{"formula": "CaCuIn2 intermetallic", "sg": "Cmcm", "xc": "PBE", "theoretical density [g/cm^3]": 6.07, "energy relative to competing phases [meV/atom]": 11, "atomisation energy per atom [eV/atom]": 2.84, "density of states at the Fermi level [per eV per atom]": 0.316}
{"formula": "CdMoTeO6", "sg": "P-421m", "xc": "r2SCAN", "electronic dielectric constant": 4.46}
{"formula": "ordered Hf0.5Zr0.5O2", "sg": "Pm", "xc": "r2SCAN", "cell volume per atom [Å³ per atom]": 11.3}
{"formula": "wurtzite ZnS", "sg": "P63mc", "case": "-3% uniaxial strain along [0001]", "xc": "HSE06@PBE", "calculated minimum vertical band gap [eV]": 3.530, "experiment": "unstrained ZnS (2H, P63mc): band gap 3.91 eV (2 K, gap at Gamma)"}
{"formula": "chromium ruthenium chloride CrRuCl6", "sg": "C2", "xc": "r2SCAN+U+rVV10", "maximum atomic magnetic moment μ_max [μB]": 2.75, "μ_0M [T]": 0.00, "energy of the lowest non-ferromagnetic order relative to the ferromagnetic state [meV per magnetic atom]": -7}
{"formula": "FeOCl-type ClNZr", "xc": "rev-vdW-DF2", "theoretical density [g/cm^3]": 3.93, "energy relative to competing phases [meV/atom]": 56}
{"formula": "BaPdBi", "sg": "P63/mmc", "xc": "r2SCAN", "transport spin polarization (negative if minority spins dominate) [%]": 0.0, "lowest intraband plasma frequency over all polarization directions [eV]": 0.95, "ω_p (maximum over directions) [eV]": 4.76, "ρλ product [10⁻¹⁶ Ω m²]": 19.5, "minimum ρλ over the transport axes [10⁻¹⁶ Ω m²]": 13.7, "worst-axis ρλ product [10⁻¹⁶ Ω m²]": 134.9}
{"formula": "AlMgN3Si", "sg": "Cc", "xc": "PBEsol", "theoretical density [g/cm^3]": 3.17}